NaAu2 (Fd-3m) | DFT (PBEsol) (remark: without LO-TO splitting) | highest optical phonon frequency at Γ: 208 1/cm
Pt2Si (I4/mmm), +1.12% shear strain between [100] and [001] | r2SCAN meta-GGA | lowest optical phonon frequency at Γ (imaginary shown as negative): 137.2 1/cm